First-principles data

At the PBEsol+DMFT level, the hafnium zirconium titanium nitride Hf₂ZrTiN₂ (Amm2) shows an electronic heat capacity coefficient γ of 7.374 mJ/(mol K²).
According to r2SCAN meta-GGA, C1b MnPtSb has an isochoric heat capacity (50 K) of 27.0 J/(mol K), an isochoric heat capacity (100 K) of 53.7 J/(mol K), an isochoric heat capacity (200 K) of 68.4 J/(mol K), an isochoric heat capacity (298 K) of 71.7 J/(mol K), an isochoric heat capacity (600 K) of 74.1 J/(mol K) and an isochoric heat capacity (1000 K) of 74.7 J/(mol K).
According to r2SCAN meta-GGA, Sc2NiPt3 (Cmmm) has an energy above hull of 0.0 meV/atom, a cohesive energy of 6.04 eV/atom, a states at Fermi level of 0.34 per eV per atom, an unenhanced Sommerfeld coefficient of 4.80 mJ/(mol K²), a density of 13.05 g/cm³ and a formation energy with spin-orbit coupling of -1.058 eV/atom.
At the r2SCAN meta-GGA level, CaMgSn₂ intermetallic (P4/mmm) shows an energy above hull of 84 meV/atom, a cohesive energy of 3.00 eV/atom, a states at Fermi level of 0.39 per eV per atom, an unenhanced Sommerfeld coefficient of 3.64 mJ/(mol K²), a density of 4.95 g/cm³ and a formation energy with spin-orbit coupling of -0.417 eV/atom.